Computed values

Compound	Space group	Functional	Remark	Surface ionisation energy by HSE06 [eV]	Surface electron affinity by HSE06 [eV]
Br3 Ca1 In1(010) slab	Cmcm	HSE06, as a correction to r2SCAN+rVV10	-	6.02	2.28
Bi2 O6 Sr1(0001) slab	P-31m	HSE06, as a correction to r2SCAN+rVV10	about 1.9 eV more on a face of like energy	6.57	3.77